DFT results

| Formula | Symmetry | Theory | Remark | Result |
|---|---|---|---|---|
| copper iron diselenide | P-42m | HSE06+D3 | D3 may have made this false | calculated min. direct gap 1.61 eV |
| Ga2AlSbTe6 | Cm | r2SCAN+rVV10 | - | calculated min. direct gap 0.74 eV |
| Cs2PbCd2Se4 | C2/m | HSE06 | - | calculated min. direct gap 2.71 eV; calculated energy gap including spin-orbit interaction 2.09 eV; calculated minimum vertical band gap in the presence of SOC 2.47 eV |
| aluminium molybdate | P21/c | r2SCANh | - | calculated min. direct gap 5.20 eV |